Calculated properties

Q: What does r²SCAN, with independent particles give for barium vanadium oxide (Ba2V2O7) [P-1] (gap: own, wavelength: 224, period: 116, width: 35, height: 174)?
A: The film's refractive index n at 224 nm is 2.19 and the film's extinction coefficient k at 224 nm is 0.68.